Simulation summary

Q: What does r²SCAN give for a-Sn0.45Zn0.36In0.19O1.55 (remark: a learned potential made the glass)?
A: The total dielectric constant (electronic + ionic) is 14.353.

Task: estimate the r²SCAN result for a-ZrSiOxNy (Zr:Si = 69:31, O:N = 87:13) (remark: a learned potential made the glass).
Answer: total dielectric constant (electronic + ionic) 16.4